Calculated properties

| Crystal | Space group | Functional | Result |
|---|---|---|---|
| SrZn2GaSi | I4mm | r²SCAN | electric field gradient Vzz at Si 0.87 ×10²¹ V/m²; (Vxx − Vyy)/Vzz at the Si site 0.00 |
| ordered W0.5Mo0.5Te2 | Cmm2, No. 35 | r2SCAN+rVV10 | electric field gradient Vzz at W -19.6 ×10²¹ V/m²; (Vxx − Vyy)/Vzz at the W site 0.03; electric field gradient Vzz at Mo -7.10 ×10²¹ V/m²; (Vxx − Vyy)/Vzz at the Mo site 0.14; absolute value of the nuclear quadrupole coupling constant of molybdenum 3.78 MHz; highest nuclear quadrupole resonance frequency of molybdenum 1.13 MHz |
| FrNaFe2Cl8 | C2/m, No. 12 | r2SCAN+U+rVV10 | electric field gradient Vzz at Fe -1.53 ×10²¹ V/m²; (Vxx − Vyy)/Vzz at the Fe site 0.41 |
| Ga3Bi | Pm-3m, No. 221 | r²SCAN | electric field gradient Vzz at Ga 0.95 ×10²¹ V/m²; (Vxx − Vyy)/Vzz at the Ga site 0.00; absolute value of the nuclear quadrupole coupling constant of gallium 3.93 MHz; highest nuclear quadrupole resonance frequency of gallium 1.97 MHz; electric field gradient Vzz at Bi 0.00 ×10²¹ V/m² |
| W2Cr3Ge | R-3m, No. 166 | r²SCAN | electric field gradient Vzz at W -9.82 ×10²¹ V/m²; (Vxx − Vyy)/Vzz at the W site 0.07; electric field gradient Vzz at Cr 5.38 ×10²¹ V/m²; (Vxx − Vyy)/Vzz at the Cr site 0.51; absolute value of the nuclear quadrupole coupling constant of chromium 19.5 MHz; highest nuclear quadrupole resonance frequency of chromium 10.2 MHz |
| NaPbMnBr5 | C2/c, No. 15 | r2SCAN+U+rVV10 | electric field gradient Vzz at Mn 1.09 ×10²¹ V/m²; (Vxx − Vyy)/Vzz at the Mn site 0.41; absolute value of the nuclear quadrupole coupling constant of manganese 8.69 MHz; highest nuclear quadrupole resonance frequency of manganese 2.53 MHz |
| Na2ZrOsO6 | Fm-3m | r²SCAN | electric field gradient Vzz at Na 0.00 ×10²¹ V/m²; electric field gradient Vzz at Zr 0.04 ×10²¹ V/m²; (Vxx − Vyy)/Vzz at the Zr site 0.00; absolute value of the nuclear quadrupole coupling constant of zirconium 0.187 MHz; highest nuclear quadrupole resonance frequency of zirconium 0.056 MHz; electric field gradient Vzz at O 4.13 ×10²¹ V/m² |
| Co2InGa | P4/mmm | r²SCAN | electric field gradient Vzz at Co -1.87 ×10²¹ V/m²; (Vxx − Vyy)/Vzz at the Co site 0.87; absolute value of the nuclear quadrupole coupling constant of cobalt 19.0 MHz; highest nuclear quadrupole resonance frequency of cobalt 3.74 MHz; electric field gradient Vzz at In -0.64 ×10²¹ V/m²; (Vxx − Vyy)/Vzz at the In site 0.47 |
| Y4AuTeS2 | P2/m, No. 10 | r²SCAN | electric field gradient Vzz at Te 5.98 ×10²¹ V/m²; (Vxx − Vyy)/Vzz at the Te site 0.42 |
| MnCo2ZnC | P4/mmm, No. 123 | r²SCAN | electric field gradient Vzz at Mn -9.43 ×10²¹ V/m²; (Vxx − Vyy)/Vzz at the Mn site 0.00; absolute value of the nuclear quadrupole coupling constant of manganese 75.2 MHz; highest nuclear quadrupole resonance frequency of manganese 22.6 MHz; electric field gradient Vzz at Co -7.99 ×10²¹ V/m²; (Vxx − Vyy)/Vzz at the Co site 0.28 |
| CsAlBP2O8(OH) | P2_1/c, No. 14 | r²SCAN | electric field gradient Vzz at B -0.24 ×10²¹ V/m²; (Vxx − Vyy)/Vzz at the B site 0.11; absolute value of the nuclear quadrupole coupling constant of boron 0.237 MHz; highest nuclear quadrupole resonance frequency of boron 0.119 MHz |
| Y4MgRh3O12 | P-1, No. 2 | r²SCAN | electric field gradient Vzz at Mg 0.58 ×10²¹ V/m²; (Vxx − Vyy)/Vzz at the Mg site 0.25; absolute value of the nuclear quadrupole coupling constant of magnesium 2.81 MHz; highest nuclear quadrupole resonance frequency of magnesium 0.832 MHz |
| Sc3CoIn3Ge2 | P-62m, No. 189 | r²SCAN | electric field gradient Vzz at Ge -7.65 ×10²¹ V/m²; (Vxx − Vyy)/Vzz at the Ge site 0.00; absolute value of the nuclear quadrupole coupling constant of germanium 36.2 MHz; highest nuclear quadrupole resonance frequency of germanium 6.04 MHz |
| KCrUO6(NO3) | P21/c | r²SCAN | electric field gradient Vzz at K 1.49 ×10²¹ V/m²; (Vxx − Vyy)/Vzz at the K site 0.32; absolute value of the nuclear quadrupole coupling constant of potassium 2.18 MHz; highest nuclear quadrupole resonance frequency of potassium 1.11 MHz; electric field gradient Vzz at Cr -1.15 ×10²¹ V/m²; (Vxx − Vyy)/Vzz at the Cr site 0.98 |
| Cs2LiUCl6 | Fm-3m | r2SCAN+U | electric field gradient Vzz at Cs 0.00 ×10²¹ V/m²; electric field gradient Vzz at Li 0.00 ×10²¹ V/m²; electric field gradient Vzz at U 0.00 ×10²¹ V/m²; electric field gradient Vzz at Cl 3.35 ×10²¹ V/m²; (Vxx − Vyy)/Vzz at the Cl site 0.00; absolute value of the nuclear quadrupole coupling constant of chlorine 6.61 MHz |
| Sr(SH)2·2H2O | C2/m, No. 12 | r2SCAN+rVV10 | electric field gradient Vzz at Sr 3.68 ×10²¹ V/m²; (Vxx − Vyy)/Vzz at the Sr site 0.87; absolute value of the nuclear quadrupole coupling constant of strontium 27.2 MHz; highest nuclear quadrupole resonance frequency of strontium 4.23 MHz; electric field gradient Vzz at O -14.5 ×10²¹ V/m²; (Vxx − Vyy)/Vzz at the O site 0.74 |